Simulation summary

Hf3ZrN4 [P-6m2] by PET-OMAD-S (machine-learned potential) => lowest ω_opt(Γ) (< 0 if imaginary) 90.19 cm⁻¹
TiRhAl2 [P4/mmm] by MACE-MPA-0 (machine-learned potential) => lowest ω_opt(Γ) (< 0 if imaginary) 85.23 cm⁻¹